Formula & Symmetry & Functional & Result \\
\hline
Ca9Sn3O & P-3m1 & r²SCAN & unit cell volume 362.4 Å³; number of atoms in the cell 13 \\
TaMo$_{3}$S$_{4}$Te$_{4}$ & Pm & r²SCAN+D3(BJ) & cell volume V 266.2 Å³; number of formula units Z 1; volume per atom 22.18 Å³ \\
La6SbAs3Se2 & C2 & vdW-DF2 & unit cell volume (24 atoms) 782.4 Å³ \\
Ir2S3 & Pbcn & r²SCAN & conventional cell volume (Z = 4) 316.0 Å³ \\